Calculated properties

With DFT (r2SCAN), we obtain for Na4Fe2O5 [#2] a conventional cell volume (Z = 1) of 156.1 Å³.

With hybrid DFT (HSE06), we obtain for TiPtCu [P-6m2] a unit cell volume of 43.33 Å³ and a number of atoms in the cell of 3.

With PET-MAD-S 1.6 (machine-learned potential), we obtain for Au2CdSnS3Te [#8] a unit cell volume (16 atoms) of 418.4 Å³.

With rSCAN, we obtain for spinel Mg2GeO4 a cell volume V of 560.4 Å³, a number of atoms in the cell of 56 and a volume per atom of 10.01 Å³.

With DFT (PBEsol), we obtain for Au2Cr2O7 [#12] a unit cell volume of 329.3 Å³ and a number of formula units Z of 2.

With DFT (PBE), we obtain for CsCl-type AuZn a cell volume (Z = 1) of 32.33 Å³.

With DFT (r2SCAN), we obtain for Y2Hf3Te2 [I4/mmm] a unit cell volume of 716.8 Å³ and a number of formula units Z of 4.

With hybrid DFT (HSE06), we obtain for LiLaW2O8 [P-1] a unit-cell volume of 322.8 Å³ and a number of atoms in the cell of 24.

Calculations on C2H6Hg [#14] with r2SCAN+D3(BJ) yield a cell volume V of 377.4 Å³, a number of formula units Z of 4 and a volume per atom of 10.48 Å³.

Calculations on ScCo3C [#221] with DFT (PBEsol) yield a unit cell volume of 53.15 Å³ and a number of formula units Z of 1.

With PET-OMat-S (machine-learned potential), we obtain for Sn3GeSi2 [C222] a cell volume of 687.8 Å³ and a number of atoms in the cell of 24.

Calculations on La6MoO12 [#148] with DFT (r2SCAN) yield a unit cell volume (hexagonal axes) of 910.0 Å³, a number of formula units Z of 3 and a volume per atom of 15.96 Å³.

With DFT (r2SCAN), we obtain for MnPtGe [#62] a volume of the conventional unit cell (12 atoms) of 194.0 Å³.

Calculations on Ag2Rh2Pt5 [#44] with DFT-LDA yield a unit cell volume of 265.0 Å³ and a number of formula units Z of 2.

Calculations on Mg3CdN2O [#123] with DFT (PBEsol) yield a volume of the unit cell of 82.41 Å³ and a number of atoms in the cell of 7.

Calculations on LaZn2GeO [#63] with DFT (PBEsol) (remark: doubtful: it relaxed to a cell whose proportions differ from the given one's by over 8%) yield a unit cell volume (Z = 4) of 334.6 Å³.

Calculations on VF3 [#167] with r2SCAN+U yield a volume of the unit cell (hexagonal axes, 24 atoms) of 301.7 Å³.

Calculations on CaVZnF6 [#149] with MACE-MPA-0 (machine-learned potential) yield a conventional cell volume of 125.0 Å³, a number of formula units Z of 1 and a volume per atom of 13.89 Å³.

Calculations on PtCd [P4/nmm] with optB88-vdW yield a unit-cell volume (4 atoms) of 71.68 Å³.

Calculations on Be4OsGe [#216] with SCAN yield a volume of the unit cell of 227.5 Å³ and a number of atoms in the cell of 24.

Calculations on Y2RuO6 [#15] with DFT (r2SCAN) yield a cell volume V (72 atoms) of 908.6 Å³ and a volume per atom of 12.62 Å³.

Calculations on PtTe2 [Pa-3] with DFT (PBE) yield a unit cell volume (Z = 4) of 299.0 Å³.

With r2SCAN+rVV10, we obtain for CoAlCrBSe6 [#1] a unit cell volume of 1227 Å³, a number of atoms in the cell of 60 and a volume per atom of 20.45 Å³.

Calculations on IrB4 [#166] with DFT (PBEsol) yield a volume of the unit cell (hexagonal axes) of 124.2 Å³ and a number of formula units Z of 3.